Computed values

Task: estimate the PET-OMat-S (machine-learned potential) result for Ag2CdSnSe3Te (space group Cm).
Answer: unit cell volume (Z = 2) 485.6 Å³

Task: estimate the DFT-r2SCAN result for LaMnGa3 (space group No. 119).
Answer: volume of the unit cell 200.2 Å³, number of atoms in the cell 10 and volume per atom 20.02 Å³

Task: estimate the r2SCAN+D3(BJ) result for Zn2Al2S2Se3 (space group No. 164).
Answer: unit cell volume (9 atoms) 188.7 Å³

Q: What does DFT-HSE06 give for Na2Ti6O13 (space group No. 12)?
A: The unit-cell volume is 509.0 Å³ and the number of formula units Z is 2.

Task: estimate the DFT-PBEsol result for RuOs3Al4 (space group No. 229).
Answer: cell volume V 214.0 Å³, number of formula units Z 2 and volume per atom 13.38 Å³

Task: estimate the DFT-r2SCAN result for Cu5Au2O8 (space group No. 71).
Answer: cell volume (Z = 2) 399.0 Å³ and volume per atom 13.30 Å³

Q: What does DFT-HSE06 give for Cd2ZnS2Te (space group Cm)?
A: The volume of the unit cell is 316.1 Å³ and the number of atoms in the cell is 12.

Task: estimate the r2SCAN+rVV10 result for scheelite-type PbMoO4.
Answer: unit-cell volume 352.6 Å³ and number of formula units Z 4

Task: estimate the DFT-r2SCAN result for KTlBa5Nb8O26 (space group No. 123).
Answer: cell volume 638.8 Å³ and number of formula units Z 1

Task: estimate the DFT-r2SCAN result for PbPtCrO6 (space group No. 163).
Answer: unit cell volume 208.3 Å³, number of formula units Z 2 and volume per atom 11.57 Å³

Task: estimate the r2SCAN+rVV10 result for Ga2SnSe3 (space group No. 156).
Answer: cell volume 162.0 Å³ and number of formula units Z 1

Task: estimate the rVV10 result for TaI3Br (space group No. 12).
Answer: cell volume (Z = 4) 691.0 Å³

Task: estimate the DFT-PBEsol result for AuNbP2 (space group No. 166).
Answer: conventional cell volume (hexagonal axes) 193.7 Å³ and number of formula units Z 3

Q: What does HSE06+D3 give for Mg(SO3F)2·2H2O (space group No. 2)?
A: The unit cell volume is 188.4 Å³ and the number of atoms in the cell is 17.

Task: estimate the r2SCAN+U result for Sr6YFe(BO3)6 (space group No. 148).
Answer: unit cell volume (hexagonal axes) 1184 Å³, number of atoms in the cell 96 and volume per atom 12.33 Å³

Task: estimate the DFT-PBE result for Cs2PtC2 (space group No. 164).
Answer: unit cell volume (Z = 1) 150.4 Å³